Computed values

Within r2SCAN0, AlAsO3 (space group #148) is found to have a formation energy from the elements of -2.34 eV/atom.

CaP (space group #187) was studied in DFT (r2SCAN), where its formation energy from the elements equals -1.24 eV/atom.

Ca4Y2Al7Cr2SiO24 (space group #1) was studied in r2SCAN+U, where its formation energy from the elements equals -3.24 eV/atom.

Within hybrid DFT (HSE06), hexagonal GeO2 is found to have a formation energy from the elements of -1.68 eV/atom. Experimentally, it has a formation enthalpy of -557.82 kJ/mol (hexagonal, 298 K).